* Ti6N5 in C2/m, (131) slab, terminated by Ti6N5 over Ti6N5: r2SCAN surface energy 1.6 J/m2
* Ba6IrAu in C2/m: r²SCAN+rVV10 elastic constant (C46) -1.1 GPa